First-principles data

crystal  space group  case  method  remark  result
SnCaS2  P21/m  free holes  r2SCAN + SOC  The undoped crystal's own electrons and holes change the coefficient by 10 μV/K or more up to 10¹⁸ per cm³ at 900 K, and the second set's often at heavier doping and lower temperature too. Those values hang on the gap, and on giving electrons and holes the same relaxation time. r2SCAN usually makes a gap too narrow. HSE06 gives these bands a gap of 0.81 eV  (S²σ/τ)_max at room temperature subject to abs(S) ≥ 100 μV/K 4.8 ×10¹⁰ W/(m K² s); (S²σ/τ)_max at T = 600 K subject to abs(S) ≥ 100 μV/K 8.8 ×10¹⁰ W/(m K² s)
orthorhombic MgSiN2  Pna21  holes  HSE06 + SOC  -  largest ratio of power factor to scattering time at room temperature 16 ×10¹⁰ W/(m K² s); largest ratio of power factor to scattering time at 600 K 38 ×10¹⁰ W/(m K² s); largest ratio of power factor to scattering time at 900 K 51 ×10¹⁰ W/(m K² s)
Ga2Sr3O6  I4/mmm  free holes  HSE06 + SOC  -  largest ratio of power factor to scattering time at room temperature 7.1 ×10¹⁰ W/(m K² s); largest ratio of power factor to scattering time at 600 K 25 ×10¹⁰ W/(m K² s); largest ratio of power factor to scattering time at 900 K 48 ×10¹⁰ W/(m K² s)
BaTiV2O8  C2/m  holes  HSE06 + SOC  -  largest ratio of power factor to scattering time at room temperature 9.8 ×10¹⁰ W/(m K² s); largest ratio of power factor to scattering time at 600 K 17 ×10¹⁰ W/(m K² s); largest ratio of power factor to scattering time at 900 K 22 ×10¹⁰ W/(m K² s)